Simulation summary

Calculations on K3(CO3)F (space group R-3c) with PBE yield a magnetic moment of 0.00 μB per formula unit.
Calculations on monoclinic MgF2 (space group P2/m, No. 10) with r²SCAN+rVV10 yield a magnetic moment of 0.00 μB per formula unit.
With r2SCAN, we obtain for orthorhombic Sm2Co5B4 (space group Fmmm, No. 69) (remark: 4f moments left out) a magnetic moment of 0.58 μB per formula unit.
With PBE+D3(BJ), we obtain for SnVS2Te2 (space group P-6m2) (remark: another spin order may be lower) a magnetic moment of 0.84 μB per formula unit.
With r²SCAN+rVV10, we obtain for cubic TbTe (space group Fm-3m, No. 225) (remark: 4f moments left out) a magnetic moment of 0.00 μB per formula unit.
Calculations on tetragonal YCo2P2 (space group I4/mmm, No. 139) with PBEsol (remark: other calculations of this phase find no net moment) yield a magnetic moment of 1.19 μB per formula unit.
Calculations on Y2Ag (space group Pnma) with r2SCAN yield a magnetic moment of 0.00 μB per formula unit.
With r2SCAN, we obtain for hexagonal CaCu2H2 (space group P6/mmm, No. 191) a magnetic moment of 0.00 μB per formula unit.
With r2SCAN, we obtain for hexagonal Zr4SiC2 (space group P63/mmc, No. 194) a magnetic moment of 0.00 μB per formula unit.
Calculations on monoclinic InTiVBr6 (space group C2, No. 5) with r²SCAN+U+rVV10 yield a magnetic moment of 4.00 μB per formula unit.
With r2SCAN, we obtain for KMgP (space group P-6m2) a magnetic moment of 0.00 μB per formula unit.
Calculations on Mn2P2O7 (space group P21/c) with RPBE (remark: not the ground state) yield a magnetic moment of 10.00 μB per formula unit.
With r2SCAN, we obtain for rhombohedral KBe2(CO3)2F (space group R3, No. 146) a magnetic moment of 0.00 μB per formula unit.
With r²SCAN+rVV10, we obtain for monoclinic CsPd2Sb2 (space group C2/m, No. 12) a magnetic moment of 0.00 μB per formula unit.
Calculations on hexagonal Ta2Ti3N5 (space group P-6m2, No. 187) with HSE06 (remark: another spin order may be lower) yield a magnetic moment of 2.96 μB per formula unit.
With PBEsol, we obtain for rock-salt YbP a magnetic moment of 0.00 μB per formula unit.
With r2SCAN, we obtain for Cs2Li2(O2)(OH)2 (space group Immm) a magnetic moment of 0.00 μB per formula unit.
With r²SCAN+rVV10, we obtain for monoclinic TlSe3Cl (space group P2, No. 3) a magnetic moment of 0.00 μB per formula unit.
With r2SCAN, we obtain for Co4ZnSi3 (space group R3) a magnetic moment of 2.2 μB per formula unit.
With mBEEF, we obtain for Er3InO (space group Pm-3m) (remark: another spin order may be lower) a magnetic moment of 7.42 μB per formula unit.
With r²SCAN+U, we obtain for Fr3VCl6·4H2O (space group Immm) a magnetic moment of 2.00 μB per formula unit.
Calculations on KCuGaF6 (space group C2) with HSE06 (remark: another spin order may be lower) yield a magnetic moment of 1.00 μB per formula unit.
With HSEsol, we obtain for orthorhombic SrAg2SnSe4 (space group I222, No. 23) a magnetic moment of 0.00 μB per formula unit.
Calculations on tetragonal FeO (space group P42/mmc, No. 131) with PBE (remark: not the ground state) yield a magnetic moment of 2.19 μB per formula unit.
With vdW-DF3-opt2, we obtain for monoclinic Li3ScTiS5 (space group Cm, No. 8) a magnetic moment of 0.00 μB per formula unit.
Calculations on Ruddlesden–Popper NaPrTiO4 with PBEsol (remark: other calculations of this phase find no net moment) yield a magnetic moment of 1.99 μB per formula unit.
With r2SCAN, we obtain for cubic Sc3CdN (space group Pm-3m, No. 221) a magnetic moment of 0.00 μB per formula unit.
With r2SCAN, we obtain for monoclinic AuRu2O3F6 (space group Cm, No. 8) a magnetic moment of 1.00 μB per formula unit.
Calculations on tetragonal Sr4O(PO4)2 (space group I-42m, No. 121) with r2SCAN yield a magnetic moment of 0.00 μB per formula unit.
Calculations on monoclinic AuAlWO6 (space group C2/m, No. 12) with r²SCAN+rVV10 yield a magnetic moment of 0.00 μB per formula unit.
Calculations on tetragonal Hf9Zr5Ge2O32 (space group P-42m, No. 111) with r2SCAN yield a magnetic moment of 0.00 μB per formula unit.
Calculations on 2H delafossite CuAlO2 with HSE06 yield a magnetic moment of 0.00 μB per formula unit.